Computed values

With strained cells' stresses (r2SCAN), we obtain for HgAg2SiTe4 (Pc, no. 7) (temperature: 600, bands: hse06, carriers: electrons, doping: 19) a longitudinal (P-wave) modulus fed into AMSET of 62 GPa.